First-principles data

Calculations on Tl4SSe (space group C2/m, #12) (-1.6% isotropic strain within the (010) plane) with r2SCAN+rVV10 yield a calculated band gap of 0.00 eV.